We ran r²SCAN on A-site-ordered perovskite BaLaCo2O6 (space group P4/mmm) and found that its energy above hull is 85 meV/atom, its cohesive energy is 5.47 eV/atom, its states at Fermi level is 0.38 per eV per atom, its unenhanced Sommerfeld coefficient is 9.0 mJ/(mol K²) and its density is 7.03 g/cm³.
When Pd5ZnSe (space group P4/mmm) is calculated with r²SCAN, the energy above hull is 0.0 meV/atom, the cohesive energy is 3.84 eV/atom, the states at Fermi level is 0.26 per eV per atom, the unenhanced Sommerfeld coefficient is 4.27 mJ/(mol K²) and the density is 10.26 g/cm³.
When Y10C3Bi4 (space group I4/mmm) is calculated with r2SCAN+rVV10, the energy above hull is 11 meV/atom, the cohesive energy is 5.28 eV/atom, the states at Fermi level is 0.61 per eV per atom, the unenhanced Sommerfeld coefficient is 24.3 mJ/(mol K²), the density is 6.98 g/cm³ and the formation energy with spin-orbit coupling is -0.744 eV/atom.
We ran r²SCAN on Ge64O (space group P-43m) and found that its energy above hull is 58 meV/atom, its cohesive energy is 3.85 eV/atom, its states at Fermi level is 0.19 per eV per atom, its unenhanced Sommerfeld coefficient is 29.2 mJ/(mol K²) and its density is 5.27 g/cm³.
We ran r²SCAN on Ti2Ir3Al2 intermetallic (space group R-3m) and found that its energy above hull is 75 meV/atom, its cohesive energy is 6.37 eV/atom, its states at Fermi level is 0.40 per eV per atom, its unenhanced Sommerfeld coefficient is 6.58 mJ/(mol K²), its density is 11.08 g/cm³ and its formation energy with spin-orbit coupling is -0.944 eV/atom.
When Zr5MnFe4 intermetallic (space group P4/mmm) is calculated with r²SCAN, the energy above hull is 121 meV/atom, the cohesive energy is 5.06 eV/atom, the states at Fermi level is 0.62 per eV per atom, the unenhanced Sommerfeld coefficient is 14.6 mJ/(mol K²) and the density is 7.27 g/cm³.
When the vanadium manganese aluminum carbide VMnAlC (space group P-3m1) is calculated with r²SCAN, the energy above hull is 65 meV/atom, the cohesive energy is 5.18 eV/atom, the states at Fermi level is 0.45 per eV per atom, the unenhanced Sommerfeld coefficient is 4.20 mJ/(mol K²) and the density is 5.20 g/cm³.
We ran r²SCAN on BaSr2Pd intermetallic (space group Pnna) and found that its energy above hull is 15 meV/atom, its cohesive energy is 2.78 eV/atom, its states at Fermi level is 0.44 per eV per atom, its unenhanced Sommerfeld coefficient is 4.16 mJ/(mol K²) and its density is 3.74 g/cm³.
When Pd2SnTe (space group P-6m2) is calculated with r²SCAN, the energy above hull is 6 meV/atom, the cohesive energy is 3.89 eV/atom, the states at Fermi level is 0.34 per eV per atom, the unenhanced Sommerfeld coefficient is 3.20 mJ/(mol K²), the density is 9.11 g/cm³ and the formation energy with spin-orbit coupling is -0.446 eV/atom.
When UPdGa intermetallic (space group P-62m) is calculated with r²SCAN, the energy above hull is 28 meV/atom, the cohesive energy is 4.68 eV/atom, the states at Fermi level is 0.99 per eV per atom, the unenhanced Sommerfeld coefficient is 6.96 mJ/(mol K²), the density is 11.51 g/cm³ and the formation energy with spin-orbit coupling is -0.552 eV/atom.
When HfPdPt6 (space group P4/mmm) is calculated with r²SCAN, the energy above hull is 0.0 meV/atom, the cohesive energy is 6.18 eV/atom, the states at Fermi level is 0.85 per eV per atom, the unenhanced Sommerfeld coefficient is 16.08 mJ/(mol K²), the density is 19.32 g/cm³ and the formation energy with spin-orbit coupling is -0.595 eV/atom.
When V2MoRh intermetallic (space group Cmcm) is calculated with r²SCAN, the energy above hull is 30 meV/atom, the cohesive energy is 5.38 eV/atom, the states at Fermi level is 0.82 per eV per atom, the unenhanced Sommerfeld coefficient is 7.72 mJ/(mol K²) and the density is 8.98 g/cm³.
When Ca2Cu7Al12 intermetallic (space group P-3) is calculated with r²SCAN, the energy above hull is 62 meV/atom, the cohesive energy is 3.80 eV/atom, the states at Fermi level is 0.30 per eV per atom, the unenhanced Sommerfeld coefficient is 14.7 mJ/(mol K²) and the density is 4.14 g/cm³.
When BaCaNi2Si2 (space group P4mm) is calculated with r2SCAN+rVV10, the energy above hull is 60 meV/atom, the cohesive energy is 4.50 eV/atom, the states at Fermi level is 0.59 per eV per atom, the unenhanced Sommerfeld coefficient is 8.34 mJ/(mol K²) and the density is 4.28 g/cm³.
When the yttrium indium germanide Y3In4Ge (space group I4/mcm) is calculated with r²SCAN, the energy above hull is 42 meV/atom, the cohesive energy is 3.88 eV/atom, the states at Fermi level is 0.47 per eV per atom, the unenhanced Sommerfeld coefficient is 8.80 mJ/(mol K²) and the density is 6.66 g/cm³.
When MgNi4B (space group P6/mmm) is calculated with r²SCAN, the energy above hull is 100 meV/atom, the cohesive energy is 4.59 eV/atom, the states at Fermi level is 0.60 per eV per atom, the unenhanced Sommerfeld coefficient is 8.40 mJ/(mol K²) and the density is 6.58 g/cm³.
We ran r²SCAN on the copper gold silicide Cu2Au2Si (space group Fmm2) and found that its energy above hull is 58 meV/atom, its cohesive energy is 3.85 eV/atom, its states at Fermi level is 0.14 per eV per atom, its unenhanced Sommerfeld coefficient is 1.65 mJ/(mol K²), its density is 11.84 g/cm³ and its formation energy with spin-orbit coupling is -0.001 eV/atom.
We ran r²SCAN on Hf3Pd intermetallic (space group P4/mmm) and found that its energy above hull is 42 meV/atom, its cohesive energy is 6.14 eV/atom, its states at Fermi level is 0.87 per eV per atom, its unenhanced Sommerfeld coefficient is 8.20 mJ/(mol K²), its density is 13.37 g/cm³ and its formation energy with spin-orbit coupling is -0.344 eV/atom.
When the titanium niobium nitride TiNbN (space group P3m1) is calculated with r²SCAN, the energy above hull is 70 meV/atom, the cohesive energy is 6.54 eV/atom, the states at Fermi level is 0.27 per eV per atom, the unenhanced Sommerfeld coefficient is 1.92 mJ/(mol K²) and the density is 6.61 g/cm³.
When CaCuBN (space group P4/nmm) is calculated with r²SCAN, the energy above hull is 79 meV/atom, the cohesive energy is 5.02 eV/atom, the states at Fermi level is 0.23 per eV per atom, the unenhanced Sommerfeld coefficient is 2.20 mJ/(mol K²) and the density is 4.37 g/cm³.
We ran r²SCAN on Nb5Si3B (space group P63/mcm) and found that its energy above hull is 0.0 meV/atom, its cohesive energy is 6.57 eV/atom, its states at Fermi level is 0.46 per eV per atom, its unenhanced Sommerfeld coefficient is 9.81 mJ/(mol K²) and its density is 6.99 g/cm³.
When Ru2MoGa (space group P4/mmm) is calculated with r²SCAN, the energy above hull is 30 meV/atom, the cohesive energy is 5.47 eV/atom, the states at Fermi level is 0.57 per eV per atom, the unenhanced Sommerfeld coefficient is 5.36 mJ/(mol K²) and the density is 10.9 g/cm³.
We ran r²SCAN on Ta6Fe5Ru intermetallic (space group Cmmm) and found that its energy above hull is 46 meV/atom, its cohesive energy is 6.56 eV/atom, its states at Fermi level is 0.63 per eV per atom, its unenhanced Sommerfeld coefficient is 18.0 mJ/(mol K²), its density is 13.86 g/cm³ and its formation energy with spin-orbit coupling is -0.130 eV/atom.
When Cr5Fe3 intermetallic (space group Cmmm) is calculated with r²SCAN, the energy above hull is 170 meV/atom, the cohesive energy is 3.76 eV/atom, the states at Fermi level is 0.39 per eV per atom, the unenhanced Sommerfeld coefficient is 7.36 mJ/(mol K²) and the density is 7.04 g/cm³.